DFT results

r2SCAN+U+rVV10 run on AgMoBr₆ (R-3) finished: magnetic moment per atom = 0.1 μB/atom